DFT results

| Compound | Symmetry | Method | Result |
|---|---|---|---|
| MnMgB4 | P6/mmm | r2SCAN | n(Mn 3d) per atom summed over filled states 5.5; Mn 3d-band center vs. EF (occupied states) -3.09 eV; n(B 2p) per atom summed over filled states 2.8; B 2p-band center vs. EF (occupied states) -4.80 eV |
| Sc5ZnSe4 | I4/m | r2SCAN | n(Zn 3d) per atom summed over filled states 9.9; Zn 3d-band center vs. EF (occupied states) -7.23 eV; n(Sc 3d) per atom summed over filled states 2.0; Sc 3d-band center vs. EF (occupied states) -2.61 eV; n(Se 4p) per atom summed over filled states 4.8; Se 4p-band center vs. EF (occupied states) -4.90 eV |